First-principles data

compound & space group & functional & mean imaginary dielectric constant ε₂ due to interband transitions at wavelengths of 800 to 2500 nm \\
\hline
Fe$_2$PtCu & P4/mmm & r²SCAN & 39 \\
Ag$_5$Al$_2$ & C2/c & r²SCAN & 34 \\
Ti4AuC2P & P-6m2 & r²SCAN & 35 \\
YFe$_2$Co$_2$ & I4/mmm & r²SCAN & 32 \\
Ti$_4$InAlC$_2$ & P$\bar{6}$m2 & r²SCAN & 24 \\
La$_5$Sn$_3$Br & P6$_3$/mcm & r²SCAN & 20 \\
Ir$_3$PdGe$_4$ & Pm & r²SCAN & 14 \\
YZrPSe & R3m & r²SCAN & 33 \\
Ba$_3$Au$_4$Bi$_4$ & Immm & r2SCAN+rVV10 & 23 \\
Sc$_3$InSn$_2$ & C2/c & r²SCAN & 35 \\
Co$_2$PdPt$_3$ & P4/mmm & r²SCAN & 54 \\
V$_2$IrSi$_2$ & P4/mbm & r²SCAN & 20 \\
Ag$_6$Zn$_4$Al & Cmcm & r²SCAN & 29 \\
Nb$_2$Te & C2/m & r²SCAN & 41 \\
La$_2$MgSi$_2$ & P4/mbm & r²SCAN & 15 \\
Hf$_6$RuBi$_2$ & P$\bar{6}$2m & r²SCAN & 33 \\
Sc$_2$Cu$_2$Si$_3$ & Cmcm & r²SCAN & 27 \\
MgFe$_6$Ge$_6$ & P6/mmm & r²SCAN & 41 \\
CaLaAu2Sb2 & P63/mmc & r2SCAN+rVV10 & 11 \\
RhPd6Au & P4/mmm & r²SCAN & 64 \\
Y$_2$Pt$_8$As & Amm2 & r²SCAN & 50 \\
Zr$_3$PdPt$_2$In$_2$Ga & Amm2 & r²SCAN & 24 \\
L10 CrPt & - & r²SCAN & 35 \\
Zr5C3N2 & R-3m & r²SCAN & 8.9 \\
Pt$_{15}$AgZn$_4$ & P4/mmm & r²SCAN & 49 \\
LaTiTaIr$_2$ & I$\bar{4}$m2 & r²SCAN & 26 \\
ZrTaAlC & P$\bar{3}$m1 & r²SCAN & 30 \\
AgAu$_4$Zn$_3$ & I4/mmm & r²SCAN & 41 \\
TiTa$_3$Mo$_4$ & P4/mmm & r²SCAN & 31 \\
YNi$_3$As$_2$ & P$\bar{3}$m1 & r²SCAN & 24 \\
NbNiB & C2/m & r²SCAN & 41 \\
Mg$_7$In$_2$Ga & P3m1 & r²SCAN & 16 \\